Calculated properties

TlSe-type TlInS2 in I4/mcm, temperature: 300, bands: hse06, carriers: electrons, doping: 19
functional: AMSET without the carriers' screening of phonons (r2SCAN's bands fitted to HSE06's, with spin-orbit coupling)
electron mobility at 300 K (AMSET): 24 cm²/(V s)
second-best-axis μ_n at 300 K computed with AMSET: 17 cm²/(V s)
Fröhlich scattering fraction for electrons in the impurity-free crystal at 300 K: 99 %
intrinsic electron–polar-phonon scattering rate at 300 K: 180.7 per ps
AMSET-calculated mobility at 300 K for an electron concentration of 10¹⁹ cm⁻³: 22 cm²/(V s)
electron conductivity σ_n at 300 K (10¹⁹ electrons/cm³, AMSET): 35 S/cm
lab value: TlInS2 (C2/c): electron mobility = 68 cm²/(V s)

CsCl-type HoRh (111) on a cubic AlAs (100) substrate, lattice match 3
functional: r2SCAN+rVV10 with HSE06 band edges
remark: this method failed a lab check: a barrier's change between two metals on one substrate; 4f levels left out
Schottky barrier Φ_n: 0.887 eV
Schottky barrier Φ_p: 1.09 eV

triclinic MoO₂₄P₆V₃ in P1
functional: r2SCAN+U
electron effective mass: 9.40 m_e

orthorhombic AmLaMn₂O₆ in Pmc2₁
functional: HSE06
size of the largest magnetic moment inside any americium atomic sphere: 5.43 Bohr magnetons
size of the largest magnetic moment inside any manganese atomic sphere: 3.33 Bohr magnetons

cubic AsRhZr in F-43m
functional: PET-MAD-S 1.6 (machine-learned potential)
average volume per atom: 19 Å³ per atom

trigonal O₂₄P₆SSr₁₀ in P-3
functional: r2SCAN
electron effective mass for density of states calculations: 0.90 m_e
electron effective density of states (Nc) at 300 K: 2.1e+19 cm^-3
energy distance from the lowest conduction band to the next: 1.49 eV
effective mass of holes: 18 m_e
hole DOS effective mass: 15 m_e
effective density of states for holes at T = 300 K: 1.4e+21 cm^-3

zincblende cadmium telluride, pair made of a Te monovacancy and a Cl substitutional on Te (V_{Te}–Cl_{Te})
functional: HSE06
remark: the host may rearrange around Cl_Te–v_Te(-1)
pairing energy for Cl_{Te}⁺¹ + V_{Te}⁰ + 2 e⁻ → (Cl_{Te}–V_{Te})⁻¹ (positive = bound): 0.50 eV

BaSb in P-62m, holes
functional: HSE06 with spin–orbit coupling
thermoelectric power at 600 K and a carrier density of 1e+18 cm⁻³: 320 uV/K
thermoelectric power at 600 K and a carrier density of 1e+19 cm⁻³: 318 uV/K
thermoelectric power at 600 K and a carrier density of 1e+20 cm⁻³: 145 uV/K

rhombohedral NdRbTe₂ in R-3m
functional: HSE06
intrinsic Seebeck coefficient along the a axis at 900 K: -56 uV/K
Seebeck coefficient along c at zero doping and T = 900 K: -819 uV/K

rhombohedral Ni₂OTi₄ in R3m
functional: r2SCAN
density: 5.98 g/cm³
E_hull (compound itself excluded from the hull): 41 meV/atom
cohesive energy per atom: 5.52 eV/atom
D(E_F): 0.79 per eV per atom

orthorhombic In₂O₆SnZn in Ibca
functional: r2SCAN
bulk modulus K: 166 GPa

cubic FeIr₃ in Pm-3m, u: 6.8, j: 0.88, double counting: fixed, bands: r2scan, kelvin: 600
functional: r2SCAN+DMFT at 600 K with U = 6.8 eV, J = 0.88 eV and a fixed double counting
DMFT magnetic-ion character of the band-edge states (lesser of the two edge values, 0 if there is no gap or a broad band defines it): 0.00 %

bixbyite indium oxide
functional: r2SCAN
average linear coefficient of thermal expansion (CTE) at 1000 K: 8.3 ppm/°C
average linear coefficient of thermal expansion (CTE) at 1300 K: 8.4 ppm/°C

LaRh2PdB in P4/mmm
functional: r2SCAN
lanthanum 5d occupation number per atom: 2.0
normalized first moment of the occupied La 5d projected density of states about E_F: -3.45 eV
lanthanum 4f occupation number per atom: 0.2
normalized first moment of the occupied La 4f projected density of states about E_F: -2.81 eV
rhodium 4d occupation number per atom: 8.3
normalized first moment of the occupied Rh 4d projected density of states about E_F: -2.91 eV

C12H8Cl2CoN4S2 in P-1, (001) surface, ending in Cl over Cl, H and C
functional: r2SCAN+rVV10
theoretical surface bandgap E_g: 0.97 eV

calcium magnesium orthosilicate olivine, electrons as charge carriers
functional: HSE06 with spin–orbit coupling
thermoelectric power at 600 K and a carrier density of 1e+18 cm⁻³: -483 uV/K
thermoelectric power at 600 K and a carrier density of 1e+19 cm⁻³: -288 uV/K
thermoelectric power at 600 K and a carrier density of 1e+20 cm⁻³: -117 uV/K

GaNbO4 in P2/c
functional: r2SCAN
Ga RMS displacement per axis at 0 K: 0.037 Å
Nb RMS displacement per axis at 0 K: 0.032 Å
O RMS displacement per axis at 0 K: 0.053 Å

hexagonal AlB₆Hf₂ in P6/mmm
functional: r2SCAN
reflectivity at 450 nm: 42 %
reflectivity at 550 nm: 47 %
reflectivity at 633 nm: 49 %
reflectivity at 650 nm: 49 %

hexagonal Ca₂Ga₆La in P6/mmm
functional: r2SCAN
imaginary part of the interband dielectric function at 0.5 eV: 41
imaginary part of the interband dielectric function at 0.75 eV: 23
imaginary part of the interband dielectric function at 1 eV: 24
imaginary part of the interband dielectric function at 1.25 eV: 21
imaginary part of the interband dielectric function at 1.5 eV: 23
imaginary part of the interband dielectric function at 2 eV: 15

tetragonal Ba₂CaCuSr in P4/mmm
functional: PBEsol
theoretical bandgap energy: 0.0 eV

sodalite-type Al₆Ca₄O₁₆W in I-43m
functional: r2SCAN
spin-orbit-corrected cohesive energy E_coh: 6.24 eV/atom

monoclinic GeLu₃S₂ in C2/c
functional: r2SCAN
density: 8.714 g/cm³
average distance from each atom to its closest neighbor: 2.749 Å
unit-cell parameter a: 6.762 Å
cell parameter along the b axis: 11.69 Å
lattice constant c: 6.767 Å
angle between the a and c axes of the conventional cell: 109.5 deg

tetragonal ordered Cs₀.₅Li₀.₅I in P4/nmm, +1.5% uniaxial strain along [001]
functional: PBEsol
frequency of the lowest Γ-point optical mode (negative values denote imaginary frequencies): 20.67 cm-1
direction-averaged optical dielectric constant: 3.346
isotropically averaged refractive index n(λ → ∞): 1.829
birefringence Δn (n_e − n_o): -0.049

rhombohedral Mg₂P₂Se₆ in R-3, P monovacancy (V_{P})
functional: r2SCAN+rVV10 with HSE06 band edges
(0/+1) charge transition level above the VBM: 1.69 eV
(0/+1) charge transition level below the CBM: 1.31 eV
(-1/0) charge transition level above the VBM: 1.94 eV
(-1/0) charge transition level below the CBM: 1.07 eV
(-3/-1) charge transition level above the VBM: 2.29 eV
(-3/-1) charge transition level below the CBM: 0.72 eV

Mg2CoRh5B2 in P4/mbm, (311) surface
functional: r2SCAN
γ_surf: 2.2 J/m2

tetragonal Ca₂Ga₃Pt₄Sn in P-4m2
functional: r2SCAN
imaginary part of the interband dielectric function at 0.5 eV: 89
imaginary part of the interband dielectric function at 0.75 eV: 51
imaginary part of the interband dielectric function at 1 eV: 43
imaginary part of the interband dielectric function at 1.25 eV: 38
imaginary part of the interband dielectric function at 1.5 eV: 29
imaginary part of the interband dielectric function at 2 eV: 17

orthorhombic discandium carbide in Cmcm
functional: r2SCAN
first-neighbor distance r(Sc–C): 2.21 Å

Rb2S3 in Cmc21
functional: r2SCAN+rVV10
density: 3.01 g/cm³
E_hull (compound itself excluded from the hull): -43 meV/atom
cohesive energy per atom: 3.15 eV/atom
lab value: density = 2.68 g/cm³

tetragonal FeNi₃Ti₈ in P4/mmm
functional: r2SCAN
electron count per formula unit in the interstitial region: 0.42

orthorhombic Gd₃O₇Sb in Cmcm
functional: r2SCAN
shear modulus μ: 89.3 GPa
E: 227 GPa
Poisson's ratio σ: 0.27
density: 7.77 g/cm³
bulk modulus of elasticity: 164 GPa
universal anisotropy index (5G_V/G_R + K_V/K_R − 6): 0.05

orthorhombic BaBi₃Sc in Pbcm
functional: r2SCAN+rVV10
Drude plasma frequency: 3.99 eV
Fermi velocity v_F (rms): 6.24 ×10⁵ m/s
product of electrical resistivity ρ and carrier mean free path λ: 31.5 ×10⁻¹⁶ Ω m²
minimum plasma frequency: 0.35 eV
maximum Drude plasma frequency: 4.90 eV
ρλ along the most favorable axis: 20.3 ×10⁻¹⁶ Ω m²

monoclinic Ir₄Si₅ in P2₁/m
functional: r2SCAN
(1/ρ)(dρ/dT) at 300 K: 0.37 % per K
electrical resistivity at 77 K: 5.5 μΩ cm
resistivity of a 8 nm nanowire along the most favorable of the three axes at 300 K: 20 μΩ cm
current-weighted electron mean free path at 300 K: 9.1 nm
Drude lifetime τ_D at T = 300 K: 13 fs
electronic thermal conductivity from the Wiedemann–Franz law at 300 K: 24 W m-1 K-1